{"formula": "wurtzite zinc monosulfide", "xc": "DFT (r2SCAN)", "volume of the unit cell (4 atoms) [Å³]": 78.28}
{"formula": "CrNb₄N₅", "sg": "I4/mmm, no. 139", "xc": "PET-OMat-S (machine-learned potential)", "remark": "not the ground state", "volume of the unit cell [Å³]": 213.9, "number of formula units Z": 2}